DFT results

InSb3O6(PO4)2 (P1), interstitial H; the study of a defect in DD-RSH-CAM (with r2SCAN+rVV10's lattice and size correction); formation energy of interstitial H⁺ at the valence-band top, from H2 gas, by DD-RSH-CAM -4.05 eV
N2S3O (Cc), interstitial H; the study of a defect in DD-RSH-CAM (with r2SCAN+rVV10's lattice and size correction); formation energy of interstitial H⁺ at the valence-band top, from H2 gas, by DD-RSH-CAM -1.57 eV